Calculated properties

A phosphorus vacancy in AgGaP₂Se₆ (P3̄1c) (defect formation energy minimized over growth conditions) was studied in r2SCAN+rVV10 with HSE06 band edges, where its charge-state +1 formation energy (E_F at the VB maximum) equals 0.59 eV and its charge-state -1 formation energy (E_F at the VB maximum) equals 2.76 eV.
Within r2SCAN+rVV10, Ta₈W (P3̄1m) (face: (2 2 1)) is found to have an average surface energy of the equilibrium crystal shape of 3.03 J m-2, a surface area fraction of the dominant form on the equilibrium crystal shape of 38 %, a flatness of the Wulff polyhedron of 1, an elongation of the Wulff shape of 1.02, a degree of sphericity of the equilibrium crystal habit of 0.95 and a nanoparticle formation energy (size 5 nm) of 0.403 eV atom⁻¹.